DFT results

## monoclinic Rb2CuF4 (space group P21/c, #14)
r2SCAN+rVV10 results
total magnetic moment: 1.00 μB per formula unit

## monoclinic Sc4CuGa (space group Cm, #8)
DFT (r2SCAN) results
total magnetic moment: 1.99 μB per formula unit

## Lu2AsS (space group I41/amd)
DFT (r2SCAN) results
total magnetic moment: 0.00 μB per formula unit

## AlSiTe (space group R-3m)
DFT (r2SCAN) results
total magnetic moment: 0.00 μB per formula unit

## KGe2As2 (space group R-3m)
r2SCAN+rVV10 results
total magnetic moment: 0.00 μB per formula unit

## trigonal VSnS4 (space group P3m1, #156)
DFT (r2SCAN) results
remark: another spin order may be lower
total magnetic moment: 1.00 μB per formula unit

## monoclinic Ca3AlN3 (space group C2/m, #12)
DFT (r2SCAN) results
total magnetic moment: 0.00 μB per formula unit

## Ca2PbZrO6 (space group P21/c)
DFT (r2SCAN) results
total magnetic moment: 0.00 μB per formula unit

## rutile VO2 (space group P42/mnm, #136)
revPBE results
total magnetic moment: 1.00 μB per formula unit

## cubic FePd (space group Pm-3m, #221)
DFT (PBE) results
remark: not the ground state
total magnetic moment: 3.42 μB per formula unit

## rhombohedral PbMnO3 (space group R-3c, #167)
r2SCAN+U+rVV10 results
total magnetic moment: 3.02 μB per formula unit

## orthorhombic Sc2SbS5 (space group Imm2, #44)
r2SCAN+rVV10 results
total magnetic moment: 0.00 μB per formula unit